DFT results

Task: estimate the r²SCAN+rVV10 result for Zr2PSe2 (space group R-3m).
Answer: net magnetization 0.0 Bohr magnetons per atom

Q: What does r²SCAN+U give for V4O7F5 (space group C2)?
A: The net magnetization is 0.1 Bohr magnetons per atom.

Q: What does r²SCAN+D4 give for rhombohedral germanium monoselenide?
A: The net magnetization is 0.0 Bohr magnetons per atom.

Q: What does r2SCAN give for Al4GeO8 (space group C2/m)?
A: The net magnetization is 0.0 Bohr magnetons per atom.

Task: estimate the r2SCAN result for FePtPdMn (space group I-4m2).
Answer: net magnetization 0.1 Bohr magnetons per atom

Task: estimate the PBEsol result for tetragonal Ti$_{4}$WC$_{4}$ (space group I4/m, tetragonal).
Answer: net magnetization 0.0 Bohr magnetons per atom

Task: estimate the r²SCAN+rVV10 result for tetragonal Mg$_{3}$VS$_{4}$ (space group I4/mmm, tetragonal).
Answer: net magnetization 0.0 Bohr magnetons per atom